Calculated properties

| compound | symmetry | functional | result |
|---|---|---|---|
| triclinic Ba2WN3 | No. 2 | DFT (r2SCAN) | Fröhlich α (electrons) 1.82; polaron binding energy for electrons 57 meV; polaron mass for electrons 0.97 m0; mean LO phonon frequency ω_LO 30 meV |
| 2H-MoSeS | No. 186 | r2SCAN+rVV10 and r2SCAN | Fröhlich α (electrons) 0.023; polaron binding energy for electrons 0.80 meV; polaron mass for electrons 0.61 m0; hole Fröhlich parameter α_h 0.027; h⁺ polaron binding energy 0.94 meV; hole polaron effective mass 0.83 m0 |
| orthorhombic Ag5VO4F2 | No. 38 | DFT (r2SCAN) | Fröhlich α (electrons) 3.00; polaron binding energy for electrons 107 meV; polaron mass for electrons 3.1 m0; hole Fröhlich parameter α_h 4.46; h⁺ polaron binding energy 156 meV; mean LO phonon frequency ω_LO 34 meV |
| cubic Tm2CdS4 | No. 227 | DFT (r2SCAN) | Fröhlich α (electrons) 1.03; polaron binding energy for electrons 37 meV; polaron mass for electrons 0.31 m0; hole Fröhlich parameter α_h 1.98; h⁺ polaron binding energy 73 meV; hole polaron effective mass 1.6 m0 |
| monoclinic CdZnTeSe | No. 9 | r2SCAN+rVV10 and r2SCAN | Fröhlich α (electrons) 0.319; polaron binding energy for electrons 7.9 meV; polaron mass for electrons 0.11 m0; hole Fröhlich parameter α_h 0.644; h⁺ polaron binding energy 16 meV; mean LO phonon frequency ω_LO 25 meV |
| monoclinic LiYSiO4 | No. 14 | DFT (r2SCAN) | Fröhlich α (electrons) 2.38; polaron binding energy for electrons 180 meV; polaron mass for electrons 1.0 m0; hole Fröhlich parameter α_h 4.91; h⁺ polaron binding energy 388 meV; mean LO phonon frequency ω_LO 73 meV |
| tetragonal Pb4ZrTi3O12 | No. 107 | DFT (r2SCAN) | Fröhlich α (electrons) 2.88; polaron binding energy for electrons 179 meV; hole Fröhlich parameter α_h 1.84; h⁺ polaron binding energy 114 meV; hole polaron effective mass 0.85 m0; mean LO phonon frequency ω_LO 61 meV |
| Na5NbO5 | C2/c | DFT (r2SCAN) | Fröhlich α (electrons) 2.48; polaron binding energy for electrons 160 meV; polaron mass for electrons 0.93 m0; hole Fröhlich parameter α_h 9.69; mean LO phonon frequency ω_LO 62 meV |
| monoclinic BiMgO(PO4) | No. 14 | DFT (r2SCAN) | Fröhlich α (electrons) 4.02; polaron binding energy for electrons 238 meV; polaron mass for electrons 3.9 m0; hole Fröhlich parameter α_h 6.04; mean LO phonon frequency ω_LO 56 meV |
| vacancy-ordered double perovskite Cs2PtBr6 | Fm-3m | r2SCAN+rVV10 and r2SCAN | Fröhlich α (electrons) 2.18; polaron binding energy for electrons 24 meV; polaron mass for electrons 0.81 m0; hole Fröhlich parameter α_h 3.89; h⁺ polaron binding energy 44 meV; hole polaron effective mass 4.2 m0 |
| tetragonal Sr4As2O | No. 139 | r2SCAN+rVV10 and r2SCAN | Fröhlich α (electrons) 1.60; polaron binding energy for electrons 39 meV; polaron mass for electrons 0.39 m0; hole Fröhlich parameter α_h 2.79; h⁺ polaron binding energy 69 meV; hole polaron effective mass 2.3 m0 |
| tetragonal Zn2SnO4 | No. 91 | DFT (r2SCAN) | Fröhlich α (electrons) 1.10; polaron binding energy for electrons 74 meV; polaron mass for electrons 0.30 m0; mean LO phonon frequency ω_LO 67 meV |
| monoclinic LaSiP3 | No. 14 | DFT (r2SCAN) | Fröhlich α (electrons) 0.559; polaron binding energy for electrons 16 meV; polaron mass for electrons 0.55 m0; mean LO phonon frequency ω_LO 28 meV |
| triclinic SbPS | No. 1 | r2SCAN+rVV10 and r2SCAN | Fröhlich α (electrons) 0.296; polaron binding energy for electrons 8.0 meV; polaron mass for electrons 0.36 m0; hole Fröhlich parameter α_h 0.294; h⁺ polaron binding energy 8.0 meV; hole polaron effective mass 0.44 m0 |
| orthorhombic Zn3Sn2O7 | No. 36 | DFT (r2SCAN) | Fröhlich α (electrons) 1.91; polaron binding energy for electrons 76 meV; polaron mass for electrons 0.30 m0; hole Fröhlich parameter α_h 6.69; mean LO phonon frequency ω_LO 39 meV |
| monoclinic Ca2BiAlO6 | No. 14 | DFT (r2SCAN) | Fröhlich α (electrons) 2.06; polaron binding energy for electrons 144 meV; polaron mass for electrons 1.1 m0; hole Fröhlich parameter α_h 4.48; h⁺ polaron binding energy 326 meV; hole polaron effective mass 11 m0 |
| monoclinic LaYO3 | No. 11 | DFT (r2SCAN) | Fröhlich α (electrons) 2.49; polaron binding energy for electrons 156 meV; polaron mass for electrons 1.1 m0; mean LO phonon frequency ω_LO 61 meV |
| orthorhombic SnGeS2 | No. 26 | r2SCAN+rVV10 and r2SCAN | Fröhlich α (electrons) 0.579; polaron binding energy for electrons 18 meV; polaron mass for electrons 0.39 m0; hole Fröhlich parameter α_h 0.734; h⁺ polaron binding energy 23 meV; hole polaron effective mass 0.62 m0 |
| CsCl-type CsBr | - | r2SCAN+rVV10 and r2SCAN | Fröhlich α (electrons) 3.56; polaron binding energy for electrons 54 meV; polaron mass for electrons 0.93 m0; mean LO phonon frequency ω_LO 14 meV |
| ZrSnO4 | I-4m2 | DFT (r2SCAN) | Fröhlich α (electrons) 1.50; polaron binding energy for electrons 125 meV; polaron mass for electrons 0.66 m0; hole Fröhlich parameter α_h 3.92; h⁺ polaron binding energy 341 meV; hole polaron effective mass 8.5 m0 |
| orthorhombic ZrO2 | No. 62 | DFT (r2SCAN) | Fröhlich α (electrons) 3.42; polaron binding energy for electrons 298 meV; hole Fröhlich parameter α_h 3.01; h⁺ polaron binding energy 262 meV; hole polaron effective mass 4.3 m0; mean LO phonon frequency ω_LO 83 meV |
| β-SrHfS3 | - | DFT (r2SCAN) | Fröhlich α (electrons) 1.48; polaron binding energy for electrons 54 meV; polaron mass for electrons 0.56 m0; hole Fröhlich parameter α_h 1.59; h⁺ polaron binding energy 58 meV; hole polaron effective mass 0.70 m0 |
| Rb2SbF5 | Cmcm | DFT (r2SCAN) | Fröhlich α (electrons) 6.42; hole Fröhlich parameter α_h 20.7; mean LO phonon frequency ω_LO 33 meV |
| CsAsOF4 | P21/c | DFT (r2SCAN) | Fröhlich α (electrons) 5.87; mean LO phonon frequency ω_LO 28 meV |